Computed values

ZrNiAs [Pnma]; DFT (r2SCAN); 4d orbital population per Zr atom (occupied states) 3.3; centroid of the occupied Zr 4d PDOS (EF = 0) -2.80 eV; 3d orbital population per Ni atom (occupied states) 8.9; centroid of the occupied Ni 3d PDOS (EF = 0) -2.30 eV; 4s orbital population per As atom (occupied states) 1.5; centroid of the occupied As 4s PDOS (EF = 0) -12.59 eV
Y3Au4Sn2Si2 [Immm]; DFT (r2SCAN); 4d orbital population per Y atom (occupied states) 2.1; centroid of the occupied Y 4d PDOS (EF = 0) -2.82 eV; 5d orbital population per Au atom (occupied states) 9.6; centroid of the occupied Au 5d PDOS (EF = 0) -5.57 eV; 5s orbital population per Sn atom (occupied states) 1.5; centroid of the occupied Sn 5s PDOS (EF = 0) -8.05 eV
Ba2Ag2Al3 [C2/m]; DFT (r2SCAN); 5p orbital population per Ba atom (occupied states) 6.0; centroid of the occupied Ba 5p PDOS (EF = 0) -14.06 eV; 4d orbital population per Ag atom (occupied states) 9.8; centroid of the occupied Ag 4d PDOS (EF = 0) -5.24 eV; 3p orbital population per Al atom (occupied states) 2.8; centroid of the occupied Al 3p PDOS (EF = 0) -2.22 eV
KNaAmTaO5 [P4/nmm]; DFT (r2SCAN); 3p orbital population per K atom (occupied states) 6.0; K 3p-band center vs. VBM (occupied states) -14.58 eV; 6d orbital population per Am atom (occupied states) 1.1; Am 6d-band center vs. VBM (occupied states) -4.66 eV; 5f orbital population per Am atom (occupied states) 6.3; Am 5f-band center vs. VBM (occupied states) -0.55 eV